Computed values

| Compound | Space group | Case | Functional | Adsorption energy of intact N₂ (RPBE) [eV] |
|---|---|---|---|---|
| orthorhombic B3 Fe1 Mn1 | Cmcm, no. 63 | (010)-oriented surface | RPBE | -0.20 |